First-principles data

With r2SCAN+rVV10 shifted to the HSE06 gap, we obtain for YMnInTe3 [Cmcm] a computed absorption onset energy minus bandgap of 0.23 eV, a direct-transition absorption onset at α = 10 × 10⁴ cm⁻¹ of 2.25 eV, a direct contribution to the absorption coefficient at 589 nm of 4.7 per μm and a η_max of an ideal 0.5 μm thick solar cell (direct transitions only) of 24.0 %.

Calculations on tetragonal CdIn2F4 [I4/mmm] with r2SCAN+rVV10 shifted to the HSE06 gap yield a computed absorption onset energy minus bandgap of 0.82 eV, a direct-transition absorption onset at α = 10 × 10⁴ cm⁻¹ of 2.48 eV, a direct contribution to the absorption coefficient at 589 nm of 5.3 per μm and a η_max of an ideal 0.5 μm thick solar cell (direct transitions only) of 11.5 %.

With r2SCAN shifted to the HSE06 gap, we obtain for Rb3NaIr2O8 [C2/m] a computed absorption onset energy minus bandgap of 0.03 eV, a direct-transition absorption onset at α = 10 × 10⁴ cm⁻¹ of 2.22 eV, a direct contribution to the absorption coefficient at 589 nm of 2.8 per μm and a η_max of an ideal 0.5 μm thick solar cell (direct transitions only) of 22.6 %.

With r2SCAN shifted to the HSE06 gap, we obtain for PbErCuSe3 [Pnma] (remark: 4f levels left out) a computed absorption onset energy minus bandgap of 0.20 eV, a direct-transition absorption onset at α = 10 × 10⁴ cm⁻¹ of 2.69 eV, a direct contribution to the absorption coefficient at 589 nm of 0.00 per μm and a η_max of an ideal 0.5 μm thick solar cell (direct transitions only) of 16.1 %.

Calculations on monoclinic LiS2 [P2_1/c] with r2SCAN shifted to the HSE06 gap yield a computed absorption onset energy minus bandgap of 0.25 eV, a direct-transition absorption onset at α = 10 × 10⁴ cm⁻¹ of 3.41 eV, a direct contribution to the absorption coefficient at 589 nm of 0.00 per μm and a η_max of an ideal 0.5 μm thick solar cell (direct transitions only) of 4.7 %.

Calculations on monoclinic Tl2Ca2US6 [C2/m] with r2SCAN+rVV10 shifted to the HSE06 gap yield a computed absorption onset energy minus bandgap of 0.45 eV, a direct-transition absorption onset at α = 10 × 10⁴ cm⁻¹ of 2.97 eV, a direct contribution to the absorption coefficient at 589 nm of 0.00 per μm and a η_max of an ideal 0.5 μm thick solar cell (direct transitions only) of 9.3 %.

With r2SCAN+rVV10 shifted to the HSE06 gap, we obtain for trigonal InSnAsSe [P3m1] a computed absorption onset energy minus bandgap of 0.08 eV, a direct-transition absorption onset at α = 10 × 10⁴ cm⁻¹ of 1.86 eV, a direct contribution to the absorption coefficient at 589 nm of 17 per μm and a η_max of an ideal 0.5 μm thick solar cell (direct transitions only) of 14.3 %.

With r2SCAN+rVV10 shifted to the HSE06 gap, we obtain for K2AuAt [P21/m] a computed absorption onset energy minus bandgap of 0.14 eV, a direct-transition absorption onset at α = 10 × 10⁴ cm⁻¹ of 1.94 eV and a η_max of an ideal 0.5 μm thick solar cell (direct transitions only) of 26.1 %.

With r2SCAN+rVV10 shifted to the HSE06 gap, we obtain for GaPuCl5 [C2/c] a computed absorption onset energy minus bandgap of 0.19 eV, a direct-transition absorption onset at α = 10 × 10⁴ cm⁻¹ of 1.19 eV and a η_max of an ideal 0.5 μm thick solar cell (direct transitions only) of 22.7 %.

Calculations on rhombohedral BiMg2ZrO6 [R3] with r2SCAN shifted to the HSE06 gap yield a computed absorption onset energy minus bandgap of 1.55 eV, a direct-transition absorption onset at α = 10 × 10⁴ cm⁻¹ of 2.74 eV, a direct contribution to the absorption coefficient at 589 nm of 0.00 per μm and a η_max of an ideal 0.5 μm thick solar cell (direct transitions only) of 3.3 %.

With r2SCAN+U shifted to the HSE06 gap, we obtain for monoclinic MgNiPuO6 [C2/c] a computed absorption onset energy minus bandgap of 0.19 eV, a direct-transition absorption onset at α = 10 × 10⁴ cm⁻¹ of 2.81 eV, a direct contribution to the absorption coefficient at 589 nm of 0.00 per μm and a η_max of an ideal 0.5 μm thick solar cell (direct transitions only) of 11.9 %.

With r2SCAN+rVV10 shifted to the HSE06 gap, we obtain for rhombohedral Sr8As3PBr4 [R-3m] a computed absorption onset energy minus bandgap of 0.16 eV, a direct-transition absorption onset at α = 10 × 10⁴ cm⁻¹ of 2.56 eV, a direct contribution to the absorption coefficient at 589 nm of 0.15 per μm and a η_max of an ideal 0.5 μm thick solar cell (direct transitions only) of 17.3 %.